Crystal & Space group & Theory & Remark & Result \\
\hline
Sb2InGaS6 & R3 & PBEsol & - & unit cell volume (hexagonal axes) 686.0 Å³; number of formula units Z 3; volume per atom 22.87 Å³ \\
YZrAg4 & #123 & r²SCAN & - & unit cell volume (Z = 1) 119.9 Å³ \\
Nb2Te & P4/nmm & optB86b-vdW & - & unit cell volume 128.6 Å³; number of atoms in the cell 6 \\
Ge3Si4C7 & #160 & HSE06 & - & unit cell volume (hexagonal axes, Z = 3) 459.8 Å³ \\
K3EuSi3O8(OH)2 & #62 & r²SCAN & - & unit cell volume (Z = 4) 1067 Å³ \\
TiSb2 & #140 & MACE-MPA-0 (machine-learned potential) & - & unit cell volume 258.1 Å³; number of atoms in the cell 12; volume per atom 21.51 Å³ \\
Si2ZrTiO8 & Cmm2 & HSE06 & - & unit cell volume 229.4 Å³; number of formula units Z 2 \\
Pt4Zn3Al & #139 & r²SCAN & - & unit cell volume (16 atoms) 226.7 Å³ \\
Hg6S2SeTe3 & P3m1 & Stillinger-Weber (force field) & - & unit cell volume 355.4 Å³; number of formula units Z 1 \\
AlN & #160 & PBEsol & - & unit cell volume (hexagonal axes) 314.3 Å³; number of atoms in the cell 30 \\
WMo & #166 & CHGNet 0.3.0 (machine-learned potential) & doubtful: it relaxed to a cell whose proportions differ from the given one's by over 8% & unit cell volume (hexagonal axes) 98.33 Å³; number of formula units Z 3 \\
RuRhCdSn & F-43m & PBEsol & - & unit cell volume 255.6 Å³; number of formula units Z 4 \\
Sr16Cu8O16(BO3)(CO3)7 & P1 & r²SCAN & - & unit cell volume 899.3 Å³; number of formula units Z 1 \\
CsAu2As & #141 & r²SCAN & - & unit cell volume 567.4 Å³; number of formula units Z 4 \\
NiSi2 & #64 & vdW-DF2 & - & unit cell volume (24 atoms) 343.9 Å³ \\
CdHgZnSe3 & #21 & PET-OMat-S (machine-learned potential) & - & unit cell volume (24 atoms) 671.2 Å³ \\